Computed values

double perovskite La$_2$NiO$_6$Ru by r²SCAN+U → centroid of the La-projected phonon DOS 125 1/cm, centroid of the Ni-projected phonon DOS 222 1/cm, centroid of the Ru-projected phonon DOS 250 1/cm, centroid of the O-projected phonon DOS 381 1/cm
low-temperature Ag$_7$PS$_6$ argyrodite, $\mathrm{Br_{S}}$ center, site 4a at 0.97 0.97 0.97, in the growth that favours it most by r²SCAN with HSE06 band edges → formation energy (E$_F$ = E$_g$/2) 0.27 eV
C-type O$_3$Sc$_2$, $\mathrm{Al_{Sc}}$–$\mathrm{H_{i}}$ pair by r2SCAN (remark: Al_Sc–H_i(-1) is lower with its parts further apart) → metastable (0/−1) level relative to the valence band maximum 1.74 eV
EuMoO4 (I41/a) by r2SCAN → saturation magnetisation μ_0M_s 0.98 T, P(E$_F$) 100 %
Ca3Mg4In4 (Immm) by r2SCAN → r2SCAN square-wire resistivity ρ (w = 8 nm, T = 300 K, any SOC correction included) 38.5 μΩ·cm, Drude relaxation time at 300 K 10.3 fs, r2SCAN Ziman electron-phonon resistivity at 77 K, SOC-corrected where applicable 6.61 μΩ·cm, r2SCAN plasma frequency 3.79 eV, (1/ρ)(dρ/dT) of the phonon-limited resistivity at 300 K in r2SCAN with any SOC correction 0.349 % per K, r2SCAN electrical resistivity anisotropy ratio (max/min, including any SOC correction) 1.59
AlW (No. 129) by LDA → lowest optical-branch frequency at the BZ center (negative for an imaginary mode) 154.2 1/cm
coesite (O$_2$Si), hole-type charge carriers by r²SCAN with spin–orbit coupling → S (600 K, doping 1e+18 cm⁻³) 778 uV/K, S (600 K, doping 1e+19 cm⁻³) 580 uV/K, S (600 K, doping 1e+20 cm⁻³) 383 uV/K, S (600 K, doping 1e+21 cm⁻³) 195 uV/K
F-43m BAs(110) on P-3m1 HfSe2(0001) by r²SCAN+rVV10 with HSE06 band edges → valence band discontinuity ΔE$_v$ (positive if higher in the film) 0.56 eV, conduction band discontinuity ΔE$_c$ (positive if higher in the film) 1.31 eV
NbMoB2 (Amm2) by r2SCAN → V/N 11 Å³ per atom
Sr2Rh2As (C2/c) by r2SCAN → rhodium 4d occupation number per atom 8.7, occupied Rh 4d band center relative to the Fermi level -2.12 eV, arsenic 4s occupation number per atom 1.7, occupied As 4s band center relative to the Fermi level -11.75 eV, arsenic 4p occupation number per atom 3.8, occupied As 4p band center relative to the Fermi level -4.04 eV
Cs$_3$Np$_2$PaS$_6$ (No. 12) by r²SCAN+rVV10 → unsigned on-site spin magnetic moment (Pa, w/ SOC) 0.98 Bohr magnetons, unsigned on-site spin magnetic moment (Np, w/ SOC) 3.55 Bohr magnetons
C6H16F2N2O6SU (P-1) by r²SCAN+rVV10 → mean N Bader volume 12.0 Å^3, mean H Bader volume 5.0 Å^3, mean U Bader volume 14.3 Å^3, mean C Bader volume 7.8 Å^3, mean O Bader volume 16.4 Å^3, mean S Bader volume 3.5 Å^3
Ba$_3$Nb$_4$O$_{15}$Rh (No. 127), double counting: following, bands: r2scan, kelvin: 600 by r²SCAN+DMFT at 600 K, paramagnetic → DMFT-calculated electronic gap of the paramagnet 0.0 eV, DMFT mass enhancement 1/Z 1.28, Sommerfeld coefficient γ per formula unit from DMFT 9.4 mJ/(mol K²), largest screened local moment along one axis from paramagnetic DMFT 0.24 Bohr magnetons, max. local √⟨m_z²⟩ (DMFT) 1.30 Bohr magnetons
Ra3IrO6 (C2/m), 193Ir Mössbauer spectrum by r2SCAN → Ir Mössbauer isomer shift with respect to iridium metal 0.93 mm/s
olivine-type Ca$_2$Se$_4$Si, $\mathrm{Al_{Si}}$ center by r²SCAN+rVV10 with HSE06 band edges (remark: further charges may be stable) → full width at half maximum of the emission band at 300 K for electron capture at charge 0 0.41 eV
luzonite-type As$_4$Ga$_3$In by r²SCAN with spin–orbit coupling (remark: The undoped crystal's own electrons and holes change the coefficient by 10 μV/K or more up to 10¹⁸ per cm³ at 600 K and up to 10¹⁹ at 900 K, and the second set's often at heavier doping and lower temperature too. Those values hang on the gap, and on giving electrons and holes the same relaxation time. r2SCAN usually makes a gap too narrow. HSE06 gives these bands a gap of 0.89 eV) → undoped Seebeck coefficient at 300 K in the density-of-states scattering model -851 uV/K, undoped Seebeck coefficient at 600 K in the density-of-states scattering model -406 uV/K, undoped Seebeck coefficient at 900 K in the density-of-states scattering model -259 uV/K